DFT results

monoclinic Ta2O5 (100) covered by rhombohedral InBO3 (10-11) / r2SCAN+rVV10 with HSE06 band edges / VBO (InBO3 relative to Ta2O5): 0.421 eV / CBO (InBO3 relative to Ta2O5): 0.495 eV
cubic BaS (100) covered by SiO2 (110) (I-42d) / r2SCAN+rVV10 with HSE06 band edges / VBO (SiO2 relative to BaS): -3.41 eV / CBO (SiO2 relative to BaS): 1.35 eV
P6/mmm Li3N(10-10) on I41/a BaWO4(112) / r2SCAN+rVV10 with HSE06 band edges / VBO (Li3N relative to BaWO4): 4.22 eV / CBO (Li3N relative to BaWO4): 0.00896 eV
trigonal BaMg2As2 (10-11) covered by orthorhombic CaBr2 (010) / r2SCAN+rVV10 with HSE06 band edges / VBO (CaBr2 relative to BaMg2As2): -2.64 eV / CBO (CaBr2 relative to BaMg2As2): 1.67 eV
cubic Si (110) covered by tetragonal K2PtCl4 (111), coincidence cell 2 / r2SCAN+rVV10 with HSE06 band edges / VBO (K2PtCl4 relative to Si): -1.77 eV / CBO (K2PtCl4 relative to Si): 0.181 eV
NaCl-type LiH (100) covered by orthorhombic SrSnO3 (010) / r2SCAN+rVV10 with HSE06 band edges / VBO (SrSnO3 relative to LiH): -1.20 eV / CBO (SrSnO3 relative to LiH): -1.59 eV
I-42m Cu2CdSiTe4(110) on Ama2 Sr2SnS4(100) / r2SCAN+rVV10 with HSE06 band edges / VBO (Cu2CdSiTe4 relative to Sr2SnS4): 1.14 eV / CBO (Cu2CdSiTe4 relative to Sr2SnS4): -1.31 eV
tetragonal K2PdCl4 (001) covered by tetragonal CuAlS2 (103) / r2SCAN+rVV10 with HSE06 band edges / VBO (CuAlS2 relative to K2PdCl4): -0.01 eV / CBO (CuAlS2 relative to K2PdCl4): 0.07 eV
Fm-3m Na2Se(110) on Fm-3m Mg2Sn(110), fit 3 / r2SCAN+rVV10 with HSE06 band edges / VBO (Na2Se relative to Mg2Sn): -3.19 eV / CBO (Na2Se relative to Mg2Sn): -0.288 eV
cubic GaAs (100) covered by orthorhombic SrZrO3 (010), coincidence cell 2 / r2SCAN+rVV10 with HSE06 band edges / VBO (SrZrO3 relative to GaAs): -2.81 eV / CBO (SrZrO3 relative to GaAs): 1.18 eV
cubic PtP2 (100) covered by cubic AgCl (100) / r2SCAN+rVV10 with HSE06 band edges / VBO (AgCl relative to PtP2): -0.84 eV / CBO (AgCl relative to PtP2): -0.24 eV
fluorite ThO2 (111) covered by cubic Li2S (111) / r2SCAN+rVV10 with HSE06 band edges / VBO (Li2S relative to ThO2): 1.11 eV / CBO (Li2S relative to ThO2): -0.595 eV
Pmn21 AgCd2GaS4(010) on I4/mcm AgAuF4(112) / r2SCAN+rVV10 with HSE06 band edges / VBO (AgCd2GaS4 relative to AgAuF4): 1.15 eV / CBO (AgCd2GaS4 relative to AgAuF4): 1.07 eV
R-3m GeSb2Te4(0001) on Fd-3m La2Zr2O7(110) / r2SCAN+rVV10 with HSE06 band edges / VBO (GeSb2Te4 relative to La2Zr2O7): 1.95 eV / CBO (GeSb2Te4 relative to La2Zr2O7): -3.37 eV
scheelite-type ZrGeO4 (001) covered by monoclinic ScTaO4 (010) / r2SCAN+rVV10 with HSE06 band edges / VBO (ScTaO4 relative to ZrGeO4): 0.22 eV / CBO (ScTaO4 relative to ZrGeO4): 0.19 eV
R-3m CdCl2(0001) on P-3m1 CaCd2As2(0001) / r2SCAN+rVV10 with HSE06 band edges / VBO (CdCl2 relative to CaCd2As2): -4.74 eV / CBO (CdCl2 relative to CaCd2As2): -0.79 eV
P31c Si3N4(10-10) on I-42m Zr3GeO8(101) / r2SCAN+rVV10 with HSE06 band edges / VBO (Si3N4 relative to Zr3GeO8): 1.29 eV / CBO (Si3N4 relative to Zr3GeO8): 1.72 eV
hexagonal NaO (10-10) covered by tetragonal AgInS2 (101) / r2SCAN+rVV10 with HSE06 band edges / VBO (AgInS2 relative to NaO): 0.73 eV / CBO (AgInS2 relative to NaO): -1.80 eV
Pm-3m Mg3NF3(100) on Pnnm FeAs2(101) / r2SCAN+rVV10 with HSE06 band edges / VBO (Mg3NF3 relative to FeAs2): -2.03 eV / CBO (Mg3NF3 relative to FeAs2): 2.13 eV
hexagonal MoTe2 (0001) covered by orthorhombic Ta3I7 (110) / r2SCAN+rVV10 with HSE06 band edges / VBO (Ta3I7 relative to MoTe2): -0.115 eV / CBO (Ta3I7 relative to MoTe2): -0.0809 eV
tetragonal AgInSe2 (110) covered by rhombohedral Bi2Se3 (0001) / r2SCAN+rVV10 with HSE06 band edges / VBO (Bi2Se3 relative to AgInSe2): 0.0495 eV / CBO (Bi2Se3 relative to AgInSe2): -0.612 eV
Fd-3m La2Zr2O7(110) on Cmc21 K2S3(010) / r2SCAN+rVV10 with HSE06 band edges / VBO (La2Zr2O7 relative to K2S3): -2.16 eV / CBO (La2Zr2O7 relative to K2S3): 1.02 eV
perovskite KMgH3 (110) covered by tetragonal CdSnP2 (110) / r2SCAN+rVV10 with HSE06 band edges / VBO (CdSnP2 relative to KMgH3): 1.99 eV / CBO (CdSnP2 relative to KMgH3): -0.43 eV
P-4m2 InGaAs2(112) [zincblende (110)] on I-42d CuGaTe2(110), fit 2 / r2SCAN+rVV10 (remark: not checked against measurements) / VBO (InGaAs2 relative to CuGaTe2): -0.41 eV / CBO (InGaAs2 relative to CuGaTe2): -0.79 eV